## tetragonal V₂Mn₃Al (space group P4/mmm, tetragonal)
PBEsol results
cell volume V: 70.33 Å³
number of formula units Z: 1